{"compound": "Ta2SbAsO10", "space_group": "#81", "method": "rMS-RPBEl", "conventional cell volume (Z = 1) [Å³]": 190.0}
{"compound": "Mn2ScSr5O10", "space_group": "#139", "method": "PBE+U", "conventional cell volume [Å³]": 510.5, "number of atoms in the cell": 36}
{"compound": "Mo5Nb2", "space_group": "#12", "method": "hybrid DFT (HSE06)", "conventional cell volume [Å³]": 224.2, "number of formula units Z": 2, "volume per atom [Å³]": 16.01}
{"compound": "PtNaRbF6", "space_group": "#149", "method": "SOGGA", "conventional cell volume (9 atoms) [Å³]": 165.2}
{"compound": "Ga10RhNdGd2", "space_group": "#47", "method": "PBE+U", "conventional cell volume (Z = 1) [Å³]": 283.6}
{"compound": "WSi", "space_group": "#198", "method": "PET-MAD-S 1.6 (machine-learned potential)", "conventional cell volume (8 atoms) [Å³]": 113.5, "volume per atom [Å³]": 14.19}
{"compound": "L11 PtAg", "space_group": "R-3m", "method": "hybrid DFT (HSE06)", "conventional cell volume (hexagonal axes, Z = 3) [Å³]": 96.28}
{"compound": "CsTeF5", "space_group": "#62", "method": "r2SCAN+rVV10", "conventional cell volume [Å³]": 528.1, "number of atoms in the cell": 28}
{"compound": "Co2RuV", "space_group": "#123", "method": "MACE-MPA-0 (machine-learned potential)", "conventional cell volume [Å³]": 47.69, "number of atoms in the cell": 4}
{"compound": "ordered TaAs0.5P0.5", "space_group": "#8", "method": "DFT (PBEsol)", "conventional cell volume [Å³]": 260.1, "number of atoms in the cell": 16, "volume per atom [Å³]": 16.26}
{"compound": "ordered Sn0.125Si0.875", "space_group": "#35", "method": "DFT (r2SCAN)", "conventional cell volume (16 atoms) [Å³]": 366.4}
{"compound": "NbPCl", "space_group": "#187", "method": "PBE+D3(BJ)", "conventional cell volume (Z = 2) [Å³]": 107.7}
{"compound": "Sn4FeMn", "space_group": "#97", "method": "DFT (PBEsol)", "conventional cell volume [Å³]": 225.3, "number of formula units Z": 2, "volume per atom [Å³]": 18.77}
{"compound": "Al5N3As2", "space_group": "#8", "method": "DFT (PBEsol)", "conventional cell volume (Z = 2) [Å³]": 286.7, "volume per atom [Å³]": 14.34}
{"compound": "ErSi", "space_group": "#63", "method": "revTPSS", "conventional cell volume [Å³]": 163.4, "number of atoms in the cell": 8, "volume per atom [Å³]": 20.43}
{"compound": "Pd4TiZrHf6", "space_group": "#107", "method": "DFT (PBEsol)", "conventional cell volume [Å³]": 444.1, "number of formula units Z": 2}
{"compound": "Co2SnGe", "space_group": "P21/c", "method": "DFT (PBEsol)", "conventional cell volume [Å³]": 229.4, "number of atoms in the cell": 16}
{"compound": "olivine-type Mg2SiSe4", "method": "hybrid DFT (HSE06)", "conventional cell volume [Å³]": 656.6, "number of atoms in the cell": 28}
{"compound": "NiInO3", "space_group": "P63/mmc", "method": "DFT (r2SCAN)", "conventional cell volume (Z = 2) [Å³]": 111.3}
{"compound": "TaHfSSe3", "space_group": "#6", "method": "r2SCAN+D3(BJ)", "conventional cell volume (Z = 1) [Å³]": 136.4}
{"compound": "Zn2NiSc3", "space_group": "#10", "method": "DFT (PBEsol)", "conventional cell volume [Å³]": 102.0, "number of atoms in the cell": 6, "volume per atom [Å³]": 16.99}
{"compound": "TlSrO6I", "space_group": "#149", "method": "optB88-vdW", "conventional cell volume [Å³]": 145.5, "number of formula units Z": 1}
{"compound": "calcite LuBO3", "space_group": "R-3c", "method": "DFT (r2SCAN)", "conventional cell volume (hexagonal axes) [Å³]": 338.1, "number of formula units Z": 6}
{"compound": "Rb2ThF6", "space_group": "P-62m", "method": "DFT (PBEsol)", "conventional cell volume [Å³]": 153.9, "number of formula units Z": 1}
{"compound": "BaTl2Te4", "space_group": "Cccm", "method": "rev-vdW-DF2", "conventional cell volume (28 atoms) [Å³]": 1105}
{"compound": "GaHf2C", "space_group": "#160", "method": "PET-OMat-S (machine-learned potential)", "conventional cell volume (hexagonal axes, 12 atoms) [Å³]": 198.0}
{"compound": "In2Ga3P3As2", "space_group": "R3m", "method": "hybrid DFT (HSE06)", "conventional cell volume (hexagonal axes, 30 atoms) [Å³]": 705.3}
{"compound": "Rh3HoB2", "space_group": "#191", "method": "DFT (r2SCAN)", "conventional cell volume [Å³]": 77.88, "number of atoms in the cell": 6}
{"compound": "Zr15O32Te", "space_group": "#1", "method": "PBE0", "conventional cell volume (Z = 1) [Å³]": 567.8, "volume per atom [Å³]": 11.83}
{"compound": "alpha-Hg2MoO4", "space_group": "C2/c", "method": "r2SCAN+rVV10", "conventional cell volume [Å³]": 450.8, "number of formula units Z": 4, "volume per atom [Å³]": 16.10}
{"compound": "Ni3GeTe2", "space_group": "#194", "method": "rev-vdW-DF2", "conventional cell volume [Å³]": 217.9, "number of atoms in the cell": 12, "volume per atom [Å³]": 18.15}
{"compound": "Cs2ThI4Br2", "space_group": "C2/m", "method": "PET-OMat-S (machine-learned potential)", "conventional cell volume (18 atoms) [Å³]": 895.8}